Calculated properties

According to DFT (r2SCAN), ScZrIr₂Ga₄ intermetallic [Amm2] has a plasma frequency of 4.01 eV, a rms Fermi velocity of 4.36 ×10⁵ m/s, a resistivity times mean free path of 14.4 ×10⁻¹⁶ Ω m², a lowest plasma frequency of 2.90 eV, a highest plasma frequency of 4.83 eV and a resistivity times mean free path along best axis of 9.91 ×10⁻¹⁶ Ω m². According to r²SCAN + SOC, Cu₃VSeS₃ [R3m] (remark: The undoped crystal's own electrons and holes change the coefficient by 10 μV/K or more up to 10¹⁸ per cm³ at 900 K, and the second set's often at heavier doping and lower temperature too. Those values hang on the gap, and on giving electrons and holes the same relaxation time. r2SCAN usually makes a gap too narrow. HSE06 gives these bands a gap of 1.88 eV) has a undoped Seebeck coefficient (a, 600 K) of 598 μV/K, a undoped Seebeck coefficient (a, 900 K) of 486 μV/K, a undoped Seebeck coefficient (c, 600 K) of 570 μV/K and a undoped Seebeck coefficient (c, 900 K) of 460 μV/K. At the r²SCAN shifted to the HSE06 gap level, BaNbO2N [P4/mmm] shows a calculated onset above band gap of 0.19 eV, an onset of direct absorption at 10 per μm of 1.67 eV and an efficiency of an ideal solar cell 0.5 μm thick by direct absorption of 26.6 %. At the HSE06 + SOC level, negative charge carriers (e⁻) in tetragonal strontium zirconium oxide [I4/mcm] shows a Seebeck coefficient at 900 K (doping 1e+18 per cm³) of -700 μV/K, a Seebeck coefficient at 900 K (doping 1e+19 per cm³) of -502 μV/K, a Seebeck coefficient at 900 K (doping 1e+20 per cm³) of -307 μV/K and a Seebeck coefficient at 900 K (doping 1e+21 per cm³) of -134 μV/K. According to HSE12, NiGaSnSiO₆ [R3] has a largest spin moment on one atom of 1.747 μB. At the HSE06 + SOC level, hole carriers in Ba₂PO₃N [Pnma] shows a Seebeck coefficient at 900 K (doping 1e+18 per cm³) of 766 μV/K, a Seebeck coefficient at 900 K (doping 1e+19 per cm³) of 568 μV/K, a Seebeck coefficient at 900 K (doping 1e+20 per cm³) of 370 μV/K and a Seebeck coefficient at 900 K (doping 1e+21 per cm³) of 179 μV/K. At the DFT (r2SCAN) level, Sc₂IrPt₃Sn₄ intermetallic [P4̄m2] shows a mean Bader basin volume (Sc) of 13.4 Å³, a mean Bader basin volume (Pt) of 26.4 Å³, a mean Bader basin volume (Ir) of 22.6 Å³ and a mean Bader basin volume (Sn) of 19.4 Å³. According to MACE-MPA-0 (machine-learned potential), PtAu₂Ag₄ intermetallic [Cmmm] has an energy of formation of 0.0 eV per atom. At the DFT (r2SCAN) level, NaV₂AsO₈ [C2/m] shows a field gradient Vzz (Na) of -1.01 ×10²¹ V/m², a field gradient's asymmetry (Na) of 0.70, a quadrupole coupling size (Na) of 2.53 MHz, a highest NQR line (Na) of 1.36 MHz, a field gradient Vzz (V) of 2.33 ×10²¹ V/m² and a field gradient's asymmetry (V) of 0.78. At the r²SCAN+rVV10 level, a-Ta–Hf–Al–O (23.7 at.% Ta, 4.2 at.% Hf, 1.8 at.% Al and 70.3 at.% O) (remark: a learned potential made the glass; this method failed its lab check; its conductivities tend to be low) shows a Allen-Feldman thermal conductivity at 300 K of 0.658 W/(m K) and a thermal diffusivity at 300 K of 0.302 mm²/s. According to DFT (r2SCAN), Ag₂CuSiSe₄ [I4̄] has an electrons per atom (filled shells, Ag 4d) of 9.8, a band centre from the Fermi level (filled shells, Ag 4d) of -3.53 eV, an electrons per atom (filled shells, Cu 3d) of 9.7, a band centre from the Fermi level (filled shells, Cu 3d) of -2.02 eV, an electrons per atom (filled shells, Si 3p) of 2.3 and an electrons per atom (filled shells, Se 4p) of 4.7. At the DFT (r2SCAN) level, the yttrium phosphide Y₆P₅ [C2/m] shows a colour CIELAB (L*) of 66, a colour CIELAB (a*) of -3, a colour CIELAB (b*) of 0.00 and a colour CIELAB (C*) of 3. At the r²SCAN+U+rVV10 level, the rubidium thallium nickel chloride RbTlNiCl₆ [P312] shows a mean electron mass of 1.40 electron masses. According to DFT (r2SCAN), NbS on top of ZnO(0001̄) has an interface energy of -0.01 J/m². At the DFT (r2SCAN) level, Mo migration by the interstitial mechanism in InGaAs2 (ordered zinc-blende, charge +2, unpaired electrons: 2) (remark: The search reached its limit of time before it had tried every likely hop, so a lower path is likelier than usual; If the spin changes on the way, to 4 unpaired electrons, the barrier in r2SCAN could be as low as 0.62 eV; If the spin changes on the way, to 4 unpaired electrons, the barrier in HSE06 could be as low as 0.62 eV) shows a migration barrier (within the (0 0 1) plane) of 0.85 eV. According to DFT (r2SCAN), K4P2O6·4H2O [Cc] has a mean on site force constant (K) of 39 N/m, a mean on site force constant (H) of 248 N/m, a mean on site force constant (P) of 902 N/m and a mean on site force constant (O) of 384 N/m.